DFT results

r²SCAN+rVV10 predicts that MgMnO3 [R-3] has a volume of the conventional unit cell (hexagonal axes) of 286.5 Å³ and a number of atoms in the cell of 30.
SevenNet-0 (machine-learned potential) gives R-Nb2O5 a volume of the unit cell of 205.7 Å³, a number of atoms in the cell of 14 and a volume per atom of 14.69 Å³.
PET-MAD-S 1.6 (machine-learned potential) predicts that RbYCdN2 [P222] has a volume of the unit cell of 246.6 Å³ and a number of atoms in the cell of 10.
PBE+U gives Fe2CaGe2O8 [P-3, #147] a conventional cell volume (13 atoms) of 196.3 Å³ and a volume per atom of 15.10 Å³.
SevenNet-l3i5 (machine-learned potential) predicts that In3Sc2BN6 [P3m1, #156] has a conventional cell volume of 137.0 Å³, a number of formula units Z of 1 and a volume per atom of 11.42 Å³.
r²SCAN+rVV10 predicts that TiZrSe4 [P2/m, #10] has a cell volume V of 143.5 Å³ and a number of formula units Z of 1.
r²SCAN+U predicts that WMnCd2O6 [R3, #146] has a volume of the conventional unit cell (hexagonal axes, 30 atoms) of 375.9 Å³.
DFT (r2SCAN) gives HfCu2Ca2S5 [C2/m, #12] a volume of the unit cell of 386.0 Å³ and a number of formula units Z of 2.
PBEsol+U+D3 gives AgLuO2 [P63/mmc, #194] a cell volume of 122.0 Å³, a number of formula units Z of 2 and a volume per atom of 15.26 Å³.
SevenNet-0+D3(BJ) (machine-learned potential) predicts that Nb2La2Ca3BaO12 [Pm, #6] has a unit cell volume of 297.3 Å³ and a number of formula units Z of 1.
revTPSS gives Pt2IrPd3Ge3 [Pm, #6] a unit cell volume (Z = 1) of 134.6 Å³ and a volume per atom of 14.96 Å³.
HISS gives Pb3Au4La [P4/mmm, #123] a cell volume V (8 atoms) of 205.2 Å³.
HISS predicts that GaZrHf3Si [C2, #5] has a unit cell volume of 232.3 Å³ and a number of formula units Z of 2.
HSE06+D3(BJ) predicts that AsS [C2/m, #12] has a unit cell volume (8 atoms) of 179.7 Å³ and a volume per atom of 22.47 Å³.
DFT-PBEsol gives BiAs [R3m, #160] a volume of the conventional unit cell (hexagonal axes) of 162.9 Å³ and a number of formula units Z of 3.
DFT-PBEsol predicts that BiKF6 [P42/mcm, #132] has a cell volume (16 atoms) of 285.4 Å³ and a volume per atom of 17.84 Å³.